r²SCAN with HSE06 band edges run on cubic ZnS, H on the S site, in the growth that favours it most finished: formation energy with Fermi level in mid gap = 2.07 eV
r²SCAN+rVV10 with HSE06 band edges run on C15H13ClN2O2S (space group P-1), F on O's site, site 2i at 0.43 0.43 0.11, in equilibrium with the phases into which the crystal would decompose finished: formation energy with Fermi level in mid gap = 2.13 eV
r²SCAN+rVV10 with HSE06 band edges run on γ-InSe (space group R3m), Sb on Se's site, site 3a at 0 0 0.28, in the growth that favours it most finished: formation energy with Fermi level in mid gap = 0.93 eV
r²SCAN with HSE06 band edges run on Ga2GeO5 (space group Cmcm, No. 63), O-site vacancy, site 8f at 0 0.31 0.59, in the growth that favours it most finished: formation energy with Fermi level in mid gap = -0.42 eV